DFT results

formula & space group & system & functional & result \\
\hline
tetragonal Cu2As & P4/nmm, #129 & - & N12-SX & density of states within about 0.2 eV of the Fermi level 0.261 states/eV per atom \\
La2Ni2Ge2C & C2/m & - & r²SCAN & permittivity at 633 nm (ε1) 1.9; permittivity at 633 nm (ε2) 16 \\
monoclinic Ni5Ge (100) & C2/m, #12 & terminated by half a layer of NiGe, with 2 Ni beneath & r²SCAN & moment within spheres of topmost atoms (Ni) 0.64 μB \\
rhombohedral Ga2Mg3S6 & R-3m, #166 & - & r²SCAN & shear modulus 24 GPa; Young's modulus 58 GPa \\
GaGeTe3 & P-31m & - & r²SCAN+D3(BJ) & elastic constant C44 6.45 GPa; Poisson's ratio (Hill average) 0.279 \\
triclinic NbI2Br2Cl & P-1, #2 & - & r²SCAN+rVV10 & band centre from the valence band top (filled shells, Cl 3p) -2.72 eV \\
orthorhombic AlY2 & Pnma, #62 & - & r²SCAN & elastic constant (C44) 39.8 GPa; elastic constant (C55) 21.8 GPa; elastic constant (C66) 45.3 GPa \\
monoclinic FeZrLuGe2 & C2/m, #12 & at the lattice parameters of ScZrFeGe2 & HSE & density of states within about 0.2 eV of the Fermi level 0.428 states/eV per atom \\
orthorhombic Mn2Nd2O7 & Cmc21, #36 & - & r²SCAN+U & highest vibration at Γ, without the longitudinal shift 763 cm⁻¹; share of the strongest infrared line in the strength of all 14 %; strength of the strongest infrared line 2248 km/mol per formula unit; strength per volume of all the infrared lines 125.29 km/mol per Å³; frequency of the strongest infrared line 276 cm⁻¹ \\
orthorhombic NbYB4 & Immm, #71 & - & r²SCAN & interband ε2 (0.5 eV) 38; interband ε2 (0.75 eV) 45; interband ε2 (1 eV) 37; interband ε2 (1.25 eV) 27; interband ε2 (1.5 eV) 24; interband ε2 (2 eV) 18 \\
monoclinic Sn2Rh4La3 & C2/m, #12 & - & r²SCAN & permittivity at 633 nm (ε1) 3.4; permittivity at 633 nm (ε2) 17 \\
tetragonal Pd8Y (301) & I4/mmm, #139 & - & RPBE & adsorption energy of H by RPBE -0.56 eV \\